{"formula": "hexagonal Dy(OH)3", "xc": "r2SCAN", "bulk over shear modulus": 2.38, "longitudinal sound speed [km/s]": 4.76, "transverse sound speed [km/s]": 2.47, "mean sound speed [km/s]": 2.77, "Debye temperature [K]": 403, "minimum lattice thermal conductivity [W/(m K)]": 1.3}